Simulation summary

MgTl2Se4 (R-3m)
functional: rVV10
unit cell volume (hexagonal axes): 618.9 Å³
number of formula units Z: 3

4H-CdI$_2$
functional: LDA
unit cell volume: 200.1 Å³
number of formula units Z: 2

Ba$_3$Al$_3$SiGe$_2$ (R32, No. 155)
functional: PBE
unit cell volume (hexagonal axes, 27 atoms): 770.7 Å³

K$_2$TiO$_2$F$_2$ (Fmm2, No. 42)
functional: r2SCAN+rVV10
unit cell volume: 400.4 Å³
number of formula units Z: 4

SrAg2Al3 (P6/mmm)
functional: TPSS
unit cell volume: 120.9 Å³
number of formula units Z: 1

CsGaSe$_3$ (P2$_1$/c, No. 14)
functional: r2SCAN+rVV10
unit cell volume (Z = 4): 634.2 Å³
volume per atom: 31.71 Å³

MgIrCu2 (P4/mmm)
functional: TM
unit cell volume: 52.41 Å³
number of atoms in the cell: 4

NbIrTiAl (F$\bar{4}$3m, No. 216)
functional: LDA
remark: not the ground state; doubtful
unit cell volume: 239.5 Å³
number of atoms in the cell: 16

Ge$_6$N$_7$ (P6/m, No. 175)
functional: r²SCAN
unit cell volume (Z = 2): 576.7 Å³
volume per atom: 22.18 Å³

AlN (Fm$\bar{3}$m, No. 225)
functional: MEAM (force field)
unit cell volume: 68.48 Å³
number of formula units Z: 4

Zn$_4$InAs$_3$ (R$\bar{3}$m, No. 166)
functional: r²SCAN
unit cell volume (hexagonal axes): 509.8 Å³
number of atoms in the cell: 24

TiLi (Pm$\bar{3}$m, No. 221)
functional: SevenNet-0 (machine-learned potential)
unit cell volume (2 atoms): 27.88 Å³
volume per atom: 13.94 Å³

MnB4 (Pnnm)
functional: r²SCAN
unit cell volume (10 atoms): 72.00 Å³
volume per atom: 7.200 Å³

La3YS6 (P3m1)
functional: LDA
unit cell volume: 243.9 Å³
number of formula units Z: 1

In2Ga2NAs3 (Pm)
functional: PBEsol
unit cell volume (Z = 1): 173.1 Å³

scheelite-type PbWO$_4$ (I4$_1$/a, No. 88)
functional: LDA
unit cell volume: 339.6 Å³
number of formula units Z: 4

Ba$_4$Bi$_2$S (I4/mmm, No. 139)
functional: r²SCAN
unit cell volume: 629.5 Å³
number of atoms in the cell: 14

Cd$_3$N$_2$ (R$\bar{3}$c, No. 167)
functional: PET-OMat-S (machine-learned potential)
unit cell volume (hexagonal axes, Z = 6): 487.0 Å³

CsHf$_2$Zr$_2$N$_5$ (P6$_3$/mmc, No. 194)
functional: r2SCAN+rVV10
unit cell volume (Z = 2): 279.2 Å³

Li4BN2Cl (P4/mmm)
functional: PBE
unit cell volume (8 atoms): 151.4 Å³
volume per atom: 18.93 Å³

ordered Hf$_{0.5}$Ti$_{0.5}$S$_3$ (P$\bar{1}$, No. 2)
functional: r2SCAN+rVV10
unit cell volume: 312.5 Å³
number of atoms in the cell: 16
volume per atom: 19.53 Å³

Zn$_2$Cr$_3$O$_8$ (C2/m, No. 12)
functional: PBEsol
unit cell volume: 270.3 Å³
number of atoms in the cell: 26
volume per atom: 10.40 Å³

Pd$_2$AgSb (Fm$\bar{3}$m, No. 225)
functional: PBEsol
unit cell volume (Z = 4): 267.0 Å³

BaSO$_4$ (F$\bar{4}$3m, No. 216)
functional: r²SCAN
unit cell volume (Z = 4): 387.8 Å³